First-principles data

tetragonal In2GeTe4 (I-4, tetragonal) by r²SCAN + spin-orbit coupling (remark: The undoped crystal's own electrons and holes change the coefficient by 10 μV/K or more up to 10¹⁸ per cm³ at 600 K and up to 10¹⁹ at 900 K, and the second set's often at heavier doping and lower temperature too. Those values, of which some even have their sign reversed, hang on the gap, and on giving electrons and holes the same relaxation time. r2SCAN usually makes a gap too narrow. HSE06 gives these bands a gap of 0.99 eV) -> 600 K thermoelectric power (TEP) without doping -143 μV K⁻¹, 900 K thermoelectric power (TEP) without doping -85 μV K⁻¹
tetragonal BaMgBiF (barium magnesium bismuth fluoride) (P4/nmm, tetragonal) by HSE06 + spin-orbit coupling -> 600 K thermoelectric power (TEP) without doping -52 μV K⁻¹, 900 K thermoelectric power (TEP) without doping -62 μV K⁻¹
orthorhombic MgNi2H3 (magnesium nickel hydride) (Cmce, orthorhombic) by r²SCAN + spin-orbit coupling (remark: The undoped crystal's own electrons and holes change the coefficient by 10 μV/K or more up to 10²⁰ per cm³ at 300 K, up to 10²¹ at 600 K and up to 10²¹ at 900 K, and the second set's often at heavier doping and lower temperature too. Those values hang on the overlap, and on giving electrons and holes the same relaxation time. r2SCAN can close a real gap) -> intrinsic Saa(300 K) -3 μV K⁻¹, intrinsic Saa(600 K) -6 μV K⁻¹, intrinsic Saa(900 K) -10 μV K⁻¹, intrinsic b-axis thermopower at 300 K 14 μV K⁻¹, intrinsic b-axis thermopower at 600 K 31 μV K⁻¹, intrinsic b-axis thermopower at 900 K 48 μV K⁻¹
Pb6S5 (C2/m) by r²SCAN + spin-orbit coupling (remark: The undoped crystal's own electrons and holes change the coefficient by 10 μV/K or more up to 10²⁰ per cm³ at 300 K, up to 10²⁰ at 600 K and up to 10²¹ at 900 K, and the second set's often at heavier doping and lower temperature too. Those values, of which some even have their sign reversed, hang on the overlap, and on giving electrons and holes the same relaxation time. r2SCAN can close a real gap. HSE06 gives these bands no gap) -> intrinsic S(300 K) along the σ_max axis 43 μV K⁻¹, intrinsic S(600 K) along the σ_max axis 79 μV K⁻¹, intrinsic S(900 K) along the σ_max axis 89 μV K⁻¹, intrinsic Seebeck coefficient along the second most conductive axis at 300 K -46 μV K⁻¹, intrinsic Seebeck coefficient along the second most conductive axis at 600 K -71 μV K⁻¹, intrinsic Seebeck coefficient along the second most conductive axis at 900 K -77 μV K⁻¹